{"formula": "WZnAl2", "sg": "I-4m2", "xc": "r2SCAN+D3(BJ)", "volume of the conventional unit cell (8 atoms) [Å³]": 114.2}
{"formula": "LaUO4", "sg": "C2/c", "xc": "PBE", "volume of the conventional unit cell [Å³]": 352.8, "number of formula units Z": 4, "volume per atom [Å³]": 14.70}
{"formula": "ZrMn6Ga2Sn4", "sg": "P6/mmm", "xc": "PBE", "volume of the conventional unit cell (13 atoms) [Å³]": 216.8}
{"formula": "V3Cu2", "sg": "I4/mmm", "xc": "HSE06", "volume of the unit cell (Z = 2) [Å³]": 125.5, "volume per atom [Å³]": 12.55}
{"formula": "ordered ScSb0.5P0.5", "sg": "R-3m", "xc": "r2SCAN", "conventional cell volume (hexagonal axes, 12 atoms) [Å³]": 262.4, "volume per atom [Å³]": 21.87}
{"formula": "Sn2Ge2SSe3", "sg": "Pm", "xc": "rVV10", "volume of the conventional unit cell [Å³]": 209.7, "number of formula units Z": 1}
{"formula": "thortveitite (Sc2Si2O7)", "xc": "BEEF-vdW", "volume of the conventional unit cell (Z = 2) [Å³]": 261.0, "volume per atom [Å³]": 11.87}
{"formula": "Pr2C2Te", "sg": "C2/c", "xc": "r2SCAN", "unit cell volume (Z = 4) [Å³]": 463.0}
{"formula": "RbCN", "sg": "Pmmn", "xc": "vdW-DF-cx", "volume of the unit cell (6 atoms) [Å³]": 154.8}
{"formula": "Hf3WCo2Ge3", "sg": "Amm2", "xc": "r2SCAN", "unit cell volume [Å³]": 281.5, "number of formula units Z": 2}
{"formula": "GaAl2N3", "sg": "C222", "xc": "PET-OMAD-S (machine-learned potential)", "unit cell volume (Z = 4) [Å³]": 258.8}
{"formula": "Se", "sg": "C2/m", "xc": "PBEsol", "volume of the unit cell (6 atoms) [Å³]": 131.0}
{"formula": "ReW3Se7Te", "sg": "P3m1", "xc": "r2SCAN+D3(BJ)", "unit-cell volume (12 atoms) [Å³]": 250.9}
{"formula": "Ti3TaAl2N2", "sg": "P3m1", "xc": "PBEsol", "unit cell volume (8 atoms) [Å³]": 104.5}
{"formula": "Na3Mg3Zr7NbN14", "sg": "R3", "xc": "PBEsol", "volume of the conventional unit cell (hexagonal axes) [Å³]": 975.2, "number of atoms in the cell": 84}
{"formula": "La2PdTe3", "sg": "P3m1", "xc": "PBE", "unit cell volume (Z = 1) [Å³]": 223.1}